Calculated properties

Calculations on antifluorite dilithium oxide (+0.5% uniaxial deformation along [001]) with PBEsol yield a wavenumber of the lowest-lying optical phonon at the Brillouin zone centre (negative if imaginary) of 447.8 cm⁻¹, an average κL at room temperature of 20.15 W/mK, a κ_lat ⊥ c at room temperature of 20.11 W/mK, a c-axis component of the lattice thermal conductivity tensor at room temperature of 20.22 W/mK and an average κL at room temperature (isotopically pure) of 20.80 W/mK.